Calculated properties

Hf₂Ti₂CN (Pm, No. 6) by PET-OMat-S (machine-learned potential) → bulk modulus 176 GPa
GaGeCl (Cmcm, No. 63) by r2SCAN+rVV10 → energy above hull 16 meV/atom, cohesive energy 3.41 eV/atom, density 4.08 g/cm³
CsTlHgCl₄ (P2₁/m, No. 11) by r2SCAN+rVV10 → mean electron effective mass 1.80 electron masses
Ca₃GeN₃ (R3̄, No. 148) by DFT-r2SCAN → bulk modulus 82 GPa
HfZrNbSe₆ (P3m1, No. 156) by LAK → density of states within about 0.2 eV of the Fermi level 0.850 states/eV per atom
V2W, (10-10) film, about 11 Å thick ({211} on the underlying cubic axes), with Cr for the outermost V by DFT-r2SCAN → density of states within about 0.2 eV of the Fermi level 0.978 states/eV per atom
Mg₂FeTaO₆ (P2₁/m, No. 11) by r2SCAN+U → largest spin moment within a sphere 4.01 μB, best other order less best altermagnet -9.4 meV per magnetic atom
Mg₂GeS₄ (Pnma, No. 62), Ga at the Ge position by r2SCAN, against HSE06's band edges → defect's acceptor level, above the valence-band top 0.75 eV